Computed values

| Compound | Symmetry | Case | Theory | Result |
|---|---|---|---|---|
| K2TiO3 (potassium metatitanate) | No. 63 | (100) facet | r2SCAN+rVV10 | surface energy γ 0.67 J/m2 |
| Sr2Ag3In | No. 8 | - | r²SCAN | net magnetization 0.00 μB/atom |
| Ba2Nb2O7 | No. 12 | mobile electrons | HSE06 with spin–orbit coupling | maximum PF/τ at 300 K with a Seebeck coefficient of at least 100 μV/K in magnitude 7.7 ×10¹⁰ W/(m K² s) |
| FeRuO4 | No. 109 | 300 K | r2SCAN+U | a-axis lattice thermal conductivity of a single 100 nm grain 8.8 W m-1 K-1; b-axis lattice thermal conductivity of a single 100 nm grain 8.8 W m-1 K-1; c-axis lattice thermal conductivity of a single 100 nm grain 9.8 W m-1 K-1 |